Simulation summary

Task: estimate the r2SCAN meta-GGA result for the (010) facet of SbAlTe3 (space group P21/m) (film thickness 6.1 Å).
Answer: surface energy 0.24 J/m²

Q: What does r²SCAN+rVV10 give for the (102) facet of SnIn2CdAs4 (space group I-42m)?
A: The surface energy is 0.70 J/m².

Q: What does r²SCAN+rVV10 give for the (10-1) facet of In6Se7 (space group P21/m) (outermost layer Se, subsurface Se and In)?
A: The surface energy is 0.48 J/m².

Task: estimate the r2SCAN meta-GGA result for the (110) facet of Zn3Pd8P2 (space group Cmmm) (film thickness 13.0 Å).
Answer: surface energy 1.02 J/m²